Calculated properties

| formula | space group | theory | remark | result |
|---|---|---|---|---|
| Ta2MoSi | P42/mmc | PET-OMAD-S (machine-learned potential) | - | single-crystal elastic constant C44 93.01 GPa; Poisson's ratio (Voigt–Reuss–Hill average) 0.278; longitudinal sound speed in the polycrystalline material 5.253 km/s; transverse sound velocity vt of the polycrystalline aggregate 2.913 km/s; θD^el 386.7 K |
| Mg2Sc2Pt3 | R-3m, rhombohedral | PET-MAD-S 1.6 (machine-learned potential) | - | single-crystal elastic constant C44 38.56 GPa; Poisson's ratio (Voigt–Reuss–Hill average) 0.314; longitudinal sound speed in the polycrystalline material 4.065 km/s; transverse sound velocity vt of the polycrystalline aggregate 2.116 km/s; θD^el 266.2 K |
| Zn5STe4 | R3m, rhombohedral | PET-MAD-S 1.6 (machine-learned potential) | - | single-crystal elastic constant C44 23.21 GPa; Poisson's ratio (Voigt–Reuss–Hill average) 0.283; longitudinal sound speed in the polycrystalline material 3.961 km/s; transverse sound velocity vt of the polycrystalline aggregate 2.179 km/s; θD^el 241.9 K |
| InBi2Se4 | R-3m, rhombohedral | GFN1-xTB (tight binding) | - | single-crystal elastic constant C44 17.12 GPa; Poisson's ratio (Voigt–Reuss–Hill average) 0.366 |
| LiZn2InO4 | I-42m, tetragonal | PET-MAD-S 1.6 (machine-learned potential) | - | single-crystal elastic constant C44 57.15 GPa; Poisson's ratio (Voigt–Reuss–Hill average) 0.359 |
| Ba2Sr2Zn4Si3Ge | I4mm | GGA-PBEsol | - | single-crystal elastic constant C44 27.00 GPa; Poisson's ratio (Voigt–Reuss–Hill average) 0.214; longitudinal sound speed in the polycrystalline material 3.999 km/s; transverse sound velocity vt of the polycrystalline aggregate 2.413 km/s; θD^el 276.4 K |
| Fe2Cu3 | I4/mmm, tetragonal | MACE-MPA-0 (machine-learned potential) | - | single-crystal elastic constant C44 88.94 GPa; Poisson's ratio (Voigt–Reuss–Hill average) 0.333; longitudinal sound speed in the polycrystalline material 5.016 km/s; transverse sound velocity vt of the polycrystalline aggregate 2.510 km/s; θD^el 366.5 K |
| Ti3NbMoGa3 | P4mm, tetragonal | SevenNet-l3i5 (machine-learned potential) | doubtful: it relaxed to a cell whose proportions differ from the given one's by over 8% | single-crystal elastic constant C44 52.50 GPa; Poisson's ratio (Voigt–Reuss–Hill average) 0.384; longitudinal sound speed in the polycrystalline material 5.135 km/s; transverse sound velocity vt of the polycrystalline aggregate 2.226 km/s; θD^el 295.5 K |
| Ta3Ni2 | I4/mmm, tetragonal | EAM (force field) | - | single-crystal elastic constant C44 58.84 GPa; Poisson's ratio (Voigt–Reuss–Hill average) 0.392 |
| TiNb2Ru4Al | R-3m | PET-OMat-S (machine-learned potential) | - | single-crystal elastic constant C44 89.69 GPa; Poisson's ratio (Voigt–Reuss–Hill average) 0.313; longitudinal sound speed in the polycrystalline material 6.055 km/s; transverse sound velocity vt of the polycrystalline aggregate 3.157 km/s; θD^el 425.0 K |
| Zr2PtNiSi2 | R3m | PET-OMat-S (machine-learned potential) | - | single-crystal elastic constant C44 79.40 GPa; Poisson's ratio (Voigt–Reuss–Hill average) 0.263; longitudinal sound speed in the polycrystalline material 5.557 km/s; transverse sound velocity vt of the polycrystalline aggregate 3.153 km/s; θD^el 400.1 K |
| B7N6Sb | R3m, rhombohedral | PET-OMat-S (machine-learned potential) | doubtful: the cell is unstable against strain in DFT | single-crystal elastic constant C44 75.79 GPa; Poisson's ratio (Voigt–Reuss–Hill average) 0.235; longitudinal sound speed in the polycrystalline material 10.27 km/s; transverse sound velocity vt of the polycrystalline aggregate 6.045 km/s; θD^el 1017 K |
| Mg3AlB8 | P6/mmm, hexagonal | PET-OMAD-S (machine-learned potential) | - | single-crystal elastic constant C44 57.77 GPa; Poisson's ratio (Voigt–Reuss–Hill average) 0.191; longitudinal sound speed in the polycrystalline material 10.68 km/s; transverse sound velocity vt of the polycrystalline aggregate 6.606 km/s; θD^el 1036 K |
| HfPdZn2 | F-43m, cubic | HSE12 | - | single-crystal elastic constant C44 65.84 GPa; Poisson's ratio (Voigt–Reuss–Hill average) 0.383 |
| GdCuOSe | P4/nmm | r²SCAN | - | single-crystal elastic constant C44 27.62 GPa; maximum local spin moment 6.912 μB; Poisson's ratio (Voigt–Reuss–Hill average) 0.309; longitudinal sound speed in the polycrystalline material 4.239 km/s; transverse sound velocity vt of the polycrystalline aggregate 2.228 km/s; θD^el 290.2 K |
| AlTlSb2 | I-42d, tetragonal | PET-MAD-S 1.6 (machine-learned potential) | - | single-crystal elastic constant C44 29.65 GPa; Poisson's ratio (Voigt–Reuss–Hill average) 0.290; longitudinal sound speed in the polycrystalline material 3.518 km/s; transverse sound velocity vt of the polycrystalline aggregate 1.914 km/s; θD^el 197.8 K |
| BaPdCuGa | R3m, rhombohedral | PET-OMAD-S (machine-learned potential) | - | single-crystal elastic constant C44 8.70 GPa; Poisson's ratio (Voigt–Reuss–Hill average) 0.354; longitudinal sound speed in the polycrystalline material 3.331 km/s; transverse sound velocity vt of the polycrystalline aggregate 1.581 km/s; θD^el 187.2 K |
| AgTaO3 | Pm-3m | HSE | - | single-crystal elastic constant C44 72.93 GPa; Poisson's ratio (Voigt–Reuss–Hill average) 0.299; longitudinal sound speed in the polycrystalline material 6.398 km/s; transverse sound velocity vt of the polycrystalline aggregate 3.425 km/s; θD^el 492.1 K |
| NaAlSnTe4 | I-4, tetragonal | GGA-PBEsol | - | single-crystal elastic constant C44 8.57 GPa; highest Gamma-point phonon wavenumber of the calculated cell 325.8 cm^-1; Poisson's ratio (Voigt–Reuss–Hill average) 0.329; longitudinal sound speed in the polycrystalline material 2.224 km/s; transverse sound velocity vt of the polycrystalline aggregate 1.123 km/s; θD^el 113.8 K |
| Sr2EuAl | P4mm, tetragonal | SevenNet-0 (machine-learned potential) | - | single-crystal elastic constant C44 8.07 GPa; Poisson's ratio (Voigt–Reuss–Hill average) 0.311; longitudinal sound speed in the polycrystalline material 2.752 km/s; transverse sound velocity vt of the polycrystalline aggregate 1.442 km/s; θD^el 139.7 K |
| VBrCl | P3m1, trigonal | rVV10 | not the ground state | single-crystal elastic constant C44 8.22 GPa; maximum local spin moment 2.613 μB; Poisson's ratio (Voigt–Reuss–Hill average) 0.277 |
| Ag2FeCuSb2O8 | P-4 | PET-OMat-S (machine-learned potential) | doubtful: it relaxed to a cell whose proportions differ from the given one's by over 8% | single-crystal elastic constant C44 9.92 GPa; Poisson's ratio (Voigt–Reuss–Hill average) 0.382; longitudinal sound speed in the polycrystalline material 3.346 km/s; transverse sound velocity vt of the polycrystalline aggregate 1.461 km/s; θD^el 193.8 K |
| Ba3La6CoRu2 | P-31m | MACE-MPA-0 (machine-learned potential) | - | single-crystal elastic constant C44 8.30 GPa; Poisson's ratio (Voigt–Reuss–Hill average) 0.317; longitudinal sound speed in the polycrystalline material 2.546 km/s; transverse sound velocity vt of the polycrystalline aggregate 1.317 km/s; θD^el 130.0 K |
| Ta2Au9Ni | P4/mmm | SevenNet-0 (machine-learned potential) | - | single-crystal elastic constant C44 6.09 GPa; Poisson's ratio (Voigt–Reuss–Hill average) 0.472; longitudinal sound speed in the polycrystalline material 3.107 km/s; transverse sound velocity vt of the polycrystalline aggregate 0.713 km/s; θD^el 93.55 K |